Within HSE06, rock-salt lanthanum antimonide [Fm$\bar{3}$m, No. 225] (remark: doubtful: it includes the strain energy of another functional's geometry) is found to have a relative energy vs. the P4/mmm polymorph of -338.3 meV per atom.